Calculated properties

## TaFeOsAl [F4̄3m]
r2SCAN with spin–orbit coupling results
r²SCAN bandgap including SOC: 0.43 eV

## Na₄CrSbO₆ [C2]
r2SCAN+U results
bulk modulus: 103 GPa

## KLaTe2 [R-3m]
HSE06 hybrid DFT results
calculated direct band gap: 2.81 eV
calculated E_gap with SO coupling: 1.91 eV
calculated minimum vertical band gap in the presence of SOC: 2.57 eV

## Ba₃InCl₃F₆ [P6₃/m]
r2SCAN meta-GGA results
formation enthalpy: -3.4 eV per atom

## GeAsTe₂(111) [Pmmm], top layer half a layer of AsTe, then GeTe
r2SCAN+rVV10 results
work function Φ: 4.6 eV

## AgAl₃Bi₂Se₂ [P4̄m2], at 1 GPa
HSE06 hybrid DFT results
calculated electronic band gap: 0.4 eV

## γ-silicon nitride, +2.4% uniaxial strain along [001], other dimensions held
HSE06 hybrid DFT results
calculated min. direct gap: 4.527 eV
lab value: unstrained Si3N4 (c (cubic), Fd-3m): band gap = 4.8 eV

## BaPdPtGa₃ [Cmcm]
r2SCAN meta-GGA results
total DOS at the Fermi energy calculated with SOC: 0.44 per eV per atom

## K₂Cu₂TeO₆ [C2/m]
HSE06 hybrid DFT results
calculated electronic band gap: 3.9 eV

## MgHgZn₂Se₄ [I4̄2m]
r2SCAN+rVV10 results
αa (300 K): 5.6 ppm/K
linear thermal expansion coefficient αb at 300 K: 5.6 ppm/K
αc(300 K): 5.9 ppm/K

## sodium phosphide [P6₃cm]
r2SCAN meta-GGA results
electron DOS mass mde: 0.14 m_0
300 K effective density of conduction-band states NC: 1.4e+18 cm^-3
energy distance from the lowest conduction band to the next: 1.02 eV
effective mass of holes: 2.1 m_0
hole density-of-states effective mass: 4.5 m_0
effective density of states for holes at T = 300 K: 2.4e+20 cm^-3

## strontium cobaltite [R3̄m]
r2SCAN+U results
CIE L*: 76
CIELAB red-green coordinate a*: -2
CIELAB b* (+ yellow, − blue): 9
C*: 9

## Rb₄MgP₂ [R3̄m], on the lattice of Rb4CdP2
DFT (PBEsol) results
lowest zone-center optical phonon frequency (negative if imaginary): 37.87 cm^-1

## NaPdH₂F₈ [P1̄]
r2SCAN+rVV10 results
calculated electronic band gap: 0.2 eV

## BaCdAsF [P4/nmm], electrons in the conduction band
HSE06 with spin–orbit coupling results
maximum power factor divided by relaxation time at 300 K: 3.4 ×10¹⁰ W/(m K² s)
maximum power factor divided by relaxation time at 600 K: 12 ×10¹⁰ W/(m K² s)
maximum power factor divided by relaxation time at 900 K: 28 ×10¹⁰ W/(m K² s)

## La₄AgGa₃ [P4/mmm]
r2SCAN meta-GGA results
ρ × λ (worst axis): 29.4 ×10⁻¹⁶ Ω m²